First-principles data

Calculations on rock-salt indium monotelluride (treated as non-magnetic) with r2SCAN+rVV10 yield a density of 6.79 g/cm³, a cohesive energy of 2.97 eV/atom and a states at Fermi level of 0.445 per eV per atom. Experiment gives InTe (tetragonal, I4/mcm) a density of 6.29 g/cm³. Calculations on amorphous Si82Y18 oxynitride with 15% N with a learned potential yield a density of 2.907 g/cm³, a number density of 72.630 atoms/nm³ and a mean coordination of the cations of 4.397. With r2SCAN meta-GGA, we obtain for Mg2O3Zn [Cmcm] a density of 4.76 g/cm³, an energy above competing phases of 30 meV/atom and a cohesive energy of 4.73 eV/atom. Calculations on Cs2AgSbCl6 double perovskite [Fm-3m] with rev-vdW-DF2 yield a density of 3.87 g/cm³ and an energy above competing phases of -9 meV/atom. Calculations on CaMoNiO6 [P312] with r2SCAN+U yield a density of 4.46 g/cm³ and an energy above competing phases of 169 meV/atom. Calculations on glassy HfO2-Sc2O3-ZrO2 (molar ratio 61.7:14.3:24) with r2SCAN+rVV10 (remark: a learned potential made the glass) yield a density of 7.43 g/cm³. Calculations on Ba3MgO4 [P4/nmm] with r2SCAN meta-GGA yield a density of 5.59 g/cm³, an energy above competing phases of 37 meV/atom and a cohesive energy of 5.17 eV/atom. Calculations on glassy SiO2-ZnO-ZrO2 (molar ratio 64:23:13) with r2SCAN+rVV10 (remark: a learned potential made the glass) yield a density of 3.18 g/cm³. With r2SCAN+U, we obtain for Ag2V2O7 [C2/c] a density of 4.19 g/cm³ and an energy above competing phases of 38 meV/atom. With r2SCAN meta-GGA, we obtain for PrNi2Ga3 [Cmcm] a density of 7.88 g/cm³, an energy above competing phases of -15 meV/atom and a states at Fermi level of 0.48 per eV per atom. Calculations on Pt2S4Te2Zr [P3m1] with rVV10 yield a density of 7.018 g/cm³, a mean distance to the nearest neighbour of 2.573 Å, a lattice constant a of 3.766 Å, a lattice constant c of 16.66 Å and a mean distance from the Pt site to its first shell of neighbours of 2.481 Å. Calculations on ZrCO4 [I-42m] with r2SCAN+rVV10 yield a density of 5.04 g/cm³, an energy above competing phases of 100 meV/atom and a cohesive energy of 6.67 eV/atom.